DFT results

Crystal & Method & Remark & Result \\
\hline
YOBr/SnS van der Waals heterostructure & r2SCAN+rVV10 with HSE06 band edges & this method failed a lab check: barrier for holes & valence band lineup (SnS measured from YOBr) 3.01 eV \\
PtTe$_{2}$/Mo$_{0.5}$W$_{0.5}$Se$_{2}$ van der Waals heterostructure & r2SCAN+rVV10 with HSE06 band edges & this method failed a lab check: barrier for holes & valence band lineup (Mo$_{0.5}$W$_{0.5}$Se$_{2}$ measured from PtTe$_{2}$) -0.889 eV \\
Mo$_{0.25}$W$_{0.75}$S$_{2}$/WSeS van der Waals heterostructure & r2SCAN+rVV10 with HSE06 band edges & this method failed a lab check: barrier for holes & valence band lineup (WSeS measured from Mo$_{0.25}$W$_{0.75}$S$_{2}$) 0.048 eV \\
Sb$_{2}$Te$_{3}$/SiH van der Waals heterostructure & r2SCAN+rVV10 with HSE06 band edges & this method failed a lab check: barrier for holes & valence band lineup (SiH measured from Sb$_{2}$Te$_{3}$) -0.391 eV \\